tetragonal Cu2RhSc (No. 123)
functional: r²SCAN
phonon contribution to the basal-plane electrical resistivity at 300 K: 10.15 μΩ-cm
c-axis resistivity due to electron-phonon scattering at 300 K: 13.57 μΩ-cm
mean free path of electrons at 300 K: 28.10 nm

Pd8AgGa2 (C2/m)
functional: r²SCAN
Pd–Ga nearest-neighbor distance: 2.55 angstrom
d_NN(Pd–Pd): 2.70 angstrom
Pd–Ag nearest-neighbor distance: 2.80 angstrom

tetragonal AuCdCuSiTe4 (No. 82), temperature: 300, bands: hse06, doping: 19
functional: r2SCAN's bands fitted to HSE06's (with spin-orbit coupling)
E_g used (HSE06+SOC, < 0 for band overlap): 1.03 eV

MgCd3Se2Te2 (Cmm2)
functional: r²SCAN
atomic volume: 31 Å^3/atom

eta-Ni3Ti
functional: r²SCAN
N_3d(E_F) of Ti in states/(eV·Ti atom): 0.13
N_3d(E_F) of Ni in states/(eV·Ni atom): 0.12

triclinic Rb2S7Sb4 (No. 2)
functional: r2SCAN+rVV10
mean atoms-in-molecules (AIM) charge on Rb: 0.83 e
mean atoms-in-molecules (AIM) charge on Sb: 1.22 e
mean atoms-in-molecules (AIM) charge on S: -0.94 e

zinc-blende gallium arsenide (No. 216), point defect C_i, in the growth that favours it most
functional: r2SCAN with HSE06 band edges
energy of formation for net charge +2 with the electron chemical potential at the VBM: 4.56 eV
energy of formation for net charge +1 with the electron chemical potential at the VBM: 4.49 eV
energy of formation for net charge 0 with the electron chemical potential at the VBM: 4.84 eV
energy of formation for net charge -1 with the electron chemical potential at the VBM: 6.18 eV
energy of formation for net charge -2 with the electron chemical potential at the VBM: 7.68 eV

monoclinic FeNi6Pt2 (No. 12)
functional: r²SCAN
electric field gradient V_zz at Fe: 0.61 ×10²¹ V/m²
electric field gradient asymmetry η at the iron nucleus: 0.39

monoclinic Al2SnV6 (No. 12)
functional: r²SCAN
G: 68.6 GPa
Young's modulus E: 171 GPa
lateral contraction ratio ν: 0.25
D_calc: 5.92 g cm⁻³
modulus of hydrostatic compression: 109 GPa
universal elastic anisotropy (A_U): 0.88

orthorhombic Ag2SiTe3 (No. 36)
functional: r2SCAN with spin–orbit coupling
remark: The undoped crystal's own electrons and holes change the coefficient by 10 μV/K or more up to 10¹⁹ per cm³ at 900 K, and the second set's often at heavier doping and lower temperature too. Those values hang on the gap, and on giving electrons and holes the same relaxation time. r2SCAN usually makes a gap too narrow. HSE06 gives these bands a gap of 1.12 eV
thermoelectric power of the undoped crystal at 600 K: -37 uV/K
thermoelectric power of the undoped crystal at 900 K: 33 uV/K

high-temperature hexagonal barium aluminate, point defect V_O, site 2c at 1/3 2/3 0.25
functional: HSE06
remark: further charges may be stable; The perfect crystal gains by a distortion that a defect or a carrier set off in another calculation, so it is probably unstable at 0 K, and these numbers are for the undistorted form
(1+/2+) double donor level above the valence band: 2.79 eV
(1+/2+) double donor level below the conduction band: 2.82 eV
(0/1+) donor level above the valence band: 3.18 eV
(0/1+) donor level below the conduction band: 2.42 eV

monoclinic ordered Sc0.25Ga0.75N (No. 8), point defect V_Sc, in the growth that favours it most
functional: r2SCAN with HSE06 band edges
remark: further charges may be stable
energy of formation for net charge +3 with the electron chemical potential at the VBM: 2.12 eV
energy of formation for net charge +2 with the electron chemical potential at the VBM: 3.29 eV
energy of formation for net charge +1 with the electron chemical potential at the VBM: 4.60 eV
energy of formation for net charge 0 with the electron chemical potential at the VBM: 6.00 eV
energy of formation for net charge -1 with the electron chemical potential at the VBM: 7.83 eV
energy of formation for net charge -2 with the electron chemical potential at the VBM: 10.03 eV